First-principles data

Ba3Sr7Ga4 [C2/m] was studied in r2SCAN, where its unit-cell volume equals 1153 Å³, its number of formula units Z equals 2 and its volume per atom equals 41.17 Å³.
Within r2SCAN, cubic cesium tin iodide is found to have a unit-cell volume (Z = 1) of 240.8 Å³.
Within PBEsol, Li3TlTe3 [Pm-3m] is found to have a unit cell volume of 208.4 Å³, a number of atoms in the cell of 7 and a volume per atom of 29.77 Å³.
Ag8Pt(BC4N4)7(CN)4 [Cm] was studied in PBE0, where its conventional cell volume (160 atoms) equals 3104 Å³.
Within r2SCAN, Hf3Nb3Au2 [R32] is found to have a unit cell volume (hexagonal axes) of 452.9 Å³ and a number of formula units Z of 3.
scandium tantalum nitride (Sc2TaN3) [Pnma] was studied in r2SCAN, where its unit cell volume (Z = 4) equals 261.6 Å³.
Within PBE, ruthenium is found to have a unit-cell volume (2 atoms) of 27.50 Å³.
Within CHGNet 0.3.0 (machine-learned potential), La2FeZnO6 [R-3] is found to have a unit cell volume (hexagonal axes, 30 atoms) of 371.9 Å³ and a volume per atom of 12.40 Å³.